First-principles data

Crystal; Space group; Case; Theory; Remark; Result
Ba2Mg6Al; C2/m; -; DFT-r2SCAN; -; "field gradient Vzz (Ba) 3.56 ×10²¹ V/m²; field gradient's asymmetry (Ba) 0.97; quadrupole coupling size (Ba) 20.3 MHz; highest NQR line (Ba) 11.6 MHz; field gradient Vzz (Al) -1.74 ×10²¹ V/m²; field gradient's asymmetry (Al) 0.49"
L12 Au3Cu; -; -; DFT-HSE06; -; lowest optical phonon at the zone centre (negative if imaginary) 85.21 cm⁻¹
Sn5C3Ge2; P3m1; -; DFT-PBEsol; -; volume 20 Å³/atom
SrAg2SnSe2S2; C2; -; r²SCAN+rVV10; -; "hole mass (along b) 0.30 m_e; hole mass (along c) 0.31 m_e; hole mass (normal to the bc plane) 0.95 m_e"
BaMgPt2Sn; I-4m2; -; DFT-r2SCAN; -; "wavelength (dip in reflectance) 480 nm; reflectance (dip in reflectance) 38 %"
MgPSeS2; C2/m; F substituting for S; r²SCAN+rVV10 with HSE06 band edges; -; emission width at 300 K (electron capture at charge 0) 0.51 eV
Na2SrSn3O8; R3m; -; DFT-r2SCAN; -; "electron density of states mass 0.35 m_e; effective density of conduction states at 300 K 5.3e+18 per cm³; distance to the next conduction band 3.20 eV; hole mass 10 m_e; hole density of states mass 20 m_e; effective density of valence states at 300 K 2.3e+21 per cm³"
PdCuSn4; P4/mmm; +1.5% [001] uniaxial strain, lateral dimensions fixed; PET-OMat-S (machine-learned potential); -; "energy relative to the unstrained cell 1.355 meV/atom; uniaxial stress, positive in tension 1.228 GPa"
L12 Ni3Pt; Pm-3m; -; r²SCAN+DMFT at 600 K with a fixed double counting; -; magnetic ions' share of the states at the poorer edge of the gap by DMFT, taken as 0 if there is no gap or a wide band sets it 0.00 %
amorphous Zr51Al28Si21; -; -; DFT-r2SCAN; "a learned potential made the glass; this method failed its lab check"; "total thermal conductivity at 300 K 3.86 W/(m K); electronic thermal conductivity at 300 K 3.33 W/(m K); vibrational thermal conductivity at 300 K 0.53 W/(m K)"
Pr3GaTe2(010) slab; Fddd; -; r²SCAN+rVV10; -; work function 3.5 eV
ordered Cd0.75Zn0.25Se; Pm; -; DFT-HSE06; -; "computed widest gap near the Fermi level 1.634 eV; computed gap between filled and empty levels 1.634 eV"
Ba3HfSnSe4S3; P63; -; r²SCAN+rVV10; -; bulk modulus 30 GPa
SnPO3F; P21/c; -; r²SCAN+rVV10; -; mean electron mass 0.67 m_e
HgInGaTe4; I-4; -; r²SCAN+rVV10; -; "bulk over shear modulus 1.84; longitudinal sound speed 2.93 km/s; transverse sound speed 1.65 km/s; mean sound speed 1.83 km/s; Debye temperature 170 K; minimum lattice thermal conductivity 0.33 W/(m K)"
MgZn6Se7; R3m; -; DFT-PBEsol; -; static permittivity 10